DFT results

CaTiAs2O8 (No. 12) by PBEsol → cell volume (24 atoms) 315.7 Å³, volume per atom 13.15 Å³
PtCrRhO6 (No. 163) by r2SCAN → cell volume (18 atoms) 180.7 Å³
Zn6S5Se (No. 21) by r2SCAN → cell volume 481.5 Å³, number of atoms in the cell 24
CdCl2 (No. 186) by r2SCAN+rVV10 → cell volume 148.0 Å³, number of formula units Z 2, volume per atom 24.66 Å³
TaWTiC3 (No. 146) by r2SCAN+SOC → cell volume (hexagonal axes) 195.6 Å³, number of atoms in the cell 18, volume per atom 10.87 Å³
BaSc2OsGe (P4/nmm) by r2SCAN → cell volume (Z = 2) 242.6 Å³
Ba3Bi2O6 (No. 2) by r2SCAN → cell volume 693.0 Å³, number of atoms in the cell 33
Cr2GaN MAX phase by PBEsol → cell volume 87.20 Å³, number of atoms in the cell 8